Calculated properties

Q: What does LDA give for Al1 In1 P2 in P3m1?
A: The unit-cell volume is 88.95 Å³ and the number of formula units Z is 1.

Q: What does optPBE-vdW give for ordered TiMo0.5W0.5Ge2Si2 in C222?
A: The unit-cell volume (24 atoms) is 362.1 Å³ and the volume per atom is 15.09 Å³.

Task: estimate the r2SCAN result for Ca5Ti2N6 in C2/c.
Answer: unit-cell volume (52 atoms) 829.9 Å³

Q: What does PBEsol give for CuAl2 (copper dialuminide) in P-3m1?
A: The unit-cell volume is 43.22 Å³, the number of formula units Z is 1 and the volume per atom is 14.41 Å³.